r2SCAN+SOC predicts that PdRu<sub>6</sub>V<sub>5</sub> (#71) has a magnetocrystalline anisotropy constant of 0.077 MJ/m³, a magnetic anisotropy energy (MAE) of 0.020 meV per magnetic atom and a magnetization due to electron spin of 0.11 T.

r2SCAN+SOC gives Al<sub>2</sub>AuFeIr<sub>2</sub>Ti<sub>2</sub> (#115) a magnetocrystalline anisotropy constant of 0.98 MJ/m³ and a magnetic anisotropy energy (MAE) of 0.71 meV per magnetic atom.

r2SCAN+SOC predicts that Fe<sub>6</sub>MnP<sub>4</sub> (#187) has a magnetocrystalline anisotropy constant of 0.73 MJ/m³, a magnetic anisotropy energy (MAE) of 0.082 meV per magnetic atom, a μ₀H_K of 1.5 T, a dimensionless magnetic hardness (κ) of 0.79, a theoretical (BH)_max of 291 kJ/m³ and a magnetization due to electron spin of 1.21 T.

r2SCAN+SOC predicts that FeIr5 (Amm2) has a magnetocrystalline anisotropy constant of 4.58 MJ/m³, a magnetic anisotropy energy (MAE) of 2.4 meV per magnetic atom, a μ₀H_K of 27 T, a dimensionless magnetic hardness (κ) of 5.60, a theoretical (BH)_max of 36 kJ/m³ and a magnetization due to electron spin of 0.43 T.

r2SCAN+SOC predicts that Ba3Rh2RuO9 (R3m) has a magnetocrystalline anisotropy constant of -1.59 MJ/m³, a magnetic anisotropy energy (MAE) of -2.1 meV per magnetic atom and a magnetization due to electron spin of 0.11 T.

r2SCAN+SOC gives LaCrFe11 (Imm2) a magnetocrystalline anisotropy constant of 0.24 MJ/m³, a magnetic anisotropy energy (MAE) of 0.022 meV per magnetic atom, a μ₀H_K of 0.38 T, a dimensionless magnetic hardness (κ) of 0.34, a theoretical (BH)_max of 368 kJ/m³ and a magnetization due to electron spin of 1.60 T.